First-principles data

formula; symmetry; functional; remark; result
TiNi₄As₂; #136; MACE-MPA-0 (machine-learned potential); -; "volume of the conventional unit cell 183.5 Å³; number of formula units Z 2"
Cs₄BaSr₃Sb₃AsO₁₂; #143; r2SCAN; -; volume of the conventional unit cell (Z = 1) 530.9 Å³
ScNbO₄; #115; PBEsol; -; "volume of the conventional unit cell (Z = 1) 62.53 Å³; volume per atom 10.42 Å³"
InTe; #58; PBEsol; -; "volume of the conventional unit cell (Z = 4) 237.9 Å³; volume per atom 29.74 Å³"
PdPtAu2; R3m; r2SCAN; -; "volume of the conventional unit cell (hexagonal axes, 12 atoms) 195.1 Å³; volume per atom 16.26 Å³"
Pd₂AsSe₃; #12; r2SCAN; -; "volume of the conventional unit cell 476.4 Å³; number of formula units Z 4"
alpha-Ta; -; vdW-DF-cx; -; "volume of the conventional unit cell 35.61 Å³; number of atoms in the cell 2"
AgSbS; #12; PET-MAD-S 1.6+D3(BJ) (machine-learned potential); -; "volume of the conventional unit cell 283.9 Å³; number of formula units Z 4"
FeCo₃P₄; #26; PBE; -; "volume of the conventional unit cell 182.7 Å³; number of atoms in the cell 16; volume per atom 11.42 Å³"
RuRhAl₂; #10; PET-MAD-S 1.6 (machine-learned potential); -; volume of the conventional unit cell (12 atoms) 159.1 Å³
luzonite-type InGa₃As₄; -; HSE06+D3; -; "volume of the conventional unit cell 186.6 Å³; number of formula units Z 1; volume per atom 23.32 Å³"
NbVRh4Sn2; Cmmm; optPBE-vdW; not the ground state; "volume of the conventional unit cell 257.9 Å³; number of formula units Z 2"
Mn6Cd2CN; P4/mmm; PBE; -; "volume of the conventional unit cell 130.0 Å³; number of formula units Z 1"
Nd₂O₂(O₂); #12; r2SCAN; -; volume of the conventional unit cell (Z = 2) 175.1 Å³
SbRuO3; Pm-3m; PBEsol; -; volume of the conventional unit cell (Z = 1) 59.18 Å³
Li₄PdBi₅; #123; r2SCAN+rVV10; -; volume of the conventional unit cell (Z = 1) 230.2 Å³
Ga₆NP₅; #156; r2SCAN; -; volume of the conventional unit cell (12 atoms) 225.0 Å³
MgPtCu₂; #123; TM; -; "volume of the conventional unit cell 53.28 Å³; number of atoms in the cell 4"
Y₅Ni₂Bi; #140; PET-OMAD-S (machine-learned potential); -; "volume of the conventional unit cell (Z = 4) 774.5 Å³; volume per atom 24.20 Å³"
InAs; #205; PET-OMat-S+D3(BJ) (machine-learned potential); -; "volume of the conventional unit cell (Z = 8) 413.0 Å³; volume per atom 25.81 Å³"
AlIn; #227; PBE; -; "volume of the conventional unit cell 714.8 Å³; number of formula units Z 16"
TiV₂Mo; #225; LDA; -; "volume of the conventional unit cell 221.5 Å³; number of formula units Z 4"
SrCu₂O₃; #65; r2SCAN; -; "volume of the conventional unit cell 158.3 Å³; number of atoms in the cell 12; volume per atom 13.19 Å³"
MgCdZnO₃; #156; PET-MAD-S 1.6 (machine-learned potential); -; "volume of the conventional unit cell (6 atoms) 79.02 Å³; volume per atom 13.17 Å³"